First-principles data

C24H24N2O2 (P-1) by r²SCAN+rVV10 → energy above hull 139 meV/atom, cohesive energy 5.06 eV/atom, density 1.34 g/cm³
ordered La2In0.5Al0.5 (C2/m) by r2SCAN meta-GGA → energy above hull 42 meV/atom, cohesive energy 3.99 eV/atom, density 6.20 g/cm³